Calculated properties

r²SCAN+D4 run on ZnAu2F8 [P21/c], Ga substituting for Zn, 1 in 4 finished: net spin moment of the cell = 0.999 μB, largest spin moment on one atom = 0.116 μB